DFT results

B2 CuZn, (110) facet by RPBE (remark: relaxed again to a volume 10% larger than its try's) -> O adsorption energy (RPBE) 0.692 eV, *OOH adsorption energy ΔE from RPBE 3.51 eV, RPBE adsorption energy of O relative to that of OOH -2.82 eV